Simulation summary

compound; space group; case; theory; result
C16H12Br2CuN8; P-1; -; r²SCAN+rVV10; saturation magnetic polarisation J_s 0.027 T
Li5Cu(PO4)2; Pm; -; DFT (r2SCAN); "electron effective mass along the b axis 0.48 m0; electron effective mass m_e* at 5° to [101] 0.62 m0; electron effective mass m_e* at 2° to [10−1] 0.68 m0"
LuAlO3; P63/mmc; -; DFT (r2SCAN); "hole eff. mass (ab plane) 1.6 m0; effective hole mass along the crystallographic c axis 1.0 m0"
Na2CoFeF8; Cmmm; -; r²SCAN+U; cell volume per atom 12.7 Å³/atom
Zr2SeS2; C2/c; -; DFT (r2SCAN); "bare plasma frequency ω_pl 4.05 eV; rms electron group velocity at E_F 5.35 ×10⁵ m/s; λ × ρ_0 17.1 ×10⁻¹⁶ Ω m²; minimum plasma frequency 2.85 eV; Drude plasma energy (maximum over directions) 4.92 eV; product of bulk resistivity and mean free path (ρ_0λ) along the optimal axis 12.2 ×10⁻¹⁶ Ω m²"
C6H4N2O7; P21; -; r²SCAN+rVV10 shifted to the HSE06 gap; "refractive index at 32° from [001] at a wavelength of 589 nm 1.80; RI at 589 nm (along b) 1.93; real part of the refractive index at 589 nm with the electric field 35° off the a axis 2.58"
LaAuSb2; P4/nmm; neutral La vacancy; r²SCAN+rVV10; M_tot(with vacancy) − M_tot(pristine) 0.00 Bohr magnetons
ScCoAl3; Pnma; -; DFT (r2SCAN); density of states at the Fermi level 0.42 per eV per atom